DFT results

Task: estimate the band alignment (HSE06, as a correction to r2SCAN) result for the (1 0 0) surface of chromatite (calcium chromate(VI)).
Answer: barrier height for electron injection from GaAs (HSE06) -0.86 eV, HSE06 hole injection barrier from GaAs 3.34 eV and HSE06 barrier min(Φ_e, Φ_h) for injection from GaAs at the most stable surface -0.86 eV

Task: estimate the band alignment (HSE06, as a correction to r2SCAN) result for double perovskite La2MgZrO6(0 1 0) surface (against: GaAs).
Answer: barrier height for electron injection from GaAs (HSE06) 2.93 eV, HSE06 hole injection barrier from GaAs 1.70 eV and HSE06 barrier min(Φ_e, Φ_h) for injection from GaAs at the most stable surface 1.70 eV